Calculated properties

With r²SCAN, we obtain for Lu2Ni2Sn intermetallic [Cmmm, orthorhombic] a ρ of 10.27 g/cm³, an E_coh per atom of 4.85 eV atom⁻¹ and a DOS at E_F of 0.568 per eV per atom.
With r²SCAN, we obtain for CrVO3 (chromium vanadium oxide) [R-3, rhombohedral] a ρ of 5.11 g/cm³, a decomposition energy ΔE_d (compound minus competing phases) of 1 meV atom⁻¹ and an E_coh per atom of 5.88 eV atom⁻¹.
With r2SCAN+rVV10, we obtain for Li2BaGa2 intermetallic [I4/mmm, tetragonal] a ρ of 4.08 g/cm³, a decomposition energy ΔE_d (compound minus competing phases) of 44 meV atom⁻¹, an E_coh per atom of 2.65 eV atom⁻¹ and a DOS at E_F of 0.34 per eV per atom.
Calculations on Hf3Mo2Ir3 intermetallic [P63/mcm, hexagonal] with GGA-PBE yield a ρ of 15.29 g/cm³, an E_coh per atom of 7.32 eV atom⁻¹ and a DOS at E_F of 0.62 per eV per atom.
As measured, RuSe2 (Pa-3) has a cohesive energy of 4.59 eV per atom (heats of formation). As measured, RuSe2 (pyrite, Pa-3) has a density of 8.25 g/cm³. Calculations on RuSe2 (ruthenium selenide) [Pnnm, orthorhombic] with r²SCAN yield a ρ of 7.80 g/cm³, a decomposition energy ΔE_d (compound minus competing phases) of 13 meV atom⁻¹ and an E_coh per atom of 4.30 eV atom⁻¹.
Calculations on Lu4S5 [I4/m] with GGA-PBEsol yield a ρ of 7.71 g/cm³ and a DOS at E_F of 0.28 per eV per atom.
Calculations on spinel CdMn2O4 with r2SCAN+rVV10 yield a ρ of 5.77 g/cm³, a decomposition energy ΔE_d (compound minus competing phases) of -13 meV atom⁻¹ and an E_coh per atom of 4.72 eV atom⁻¹.
With r²SCAN, we obtain for Sr2Mg2Hg intermetallic [Immm, orthorhombic] a ρ of 4.33 g/cm³, a decomposition energy ΔE_d (compound minus competing phases) of 84 meV atom⁻¹, an E_coh per atom of 1.71 eV atom⁻¹ and a DOS at E_F of 0.64 per eV per atom.
Calculations on AgAlI4 (silver aluminum iodide) [Cmcm, orthorhombic] with r2SCAN+rVV10 yield a ρ of 4.91 g/cm³, a decomposition energy ΔE_d (compound minus competing phases) of 33 meV atom⁻¹ and an E_coh per atom of 2.70 eV atom⁻¹.
Calculations on NaLiPtSn intermetallic [F-43m, cubic] with r²SCAN yield a ρ of 8.12 g/cm³, a decomposition energy ΔE_d (compound minus competing phases) of 87 meV atom⁻¹, an E_coh per atom of 3.37 eV atom⁻¹ and a DOS at E_F of 0.37 per eV per atom.
Calculations on Y2Rh4PbBi intermetallic [R-3m, rhombohedral] with r²SCAN yield a ρ of 11.02 g/cm³, a decomposition energy ΔE_d (compound minus competing phases) of 73 meV atom⁻¹, an E_coh per atom of 4.96 eV atom⁻¹ and a DOS at E_F of 0.73 per eV per atom.
In the lab, In2O3 (cubic, Ia-3) shows a cohesive energy of 2152 kJ/mol (atomization energy at 0 K). In the lab, In2O3 (phase not stated) shows a density of 7.179 g/cm³ (cubic). With r²SCAN, we obtain for Rh2O3(II)-type In2O3 a ρ of 7.47 g/cm³, a decomposition energy ΔE_d (compound minus competing phases) of 39 meV atom⁻¹ and an E_coh per atom of 4.48 eV atom⁻¹.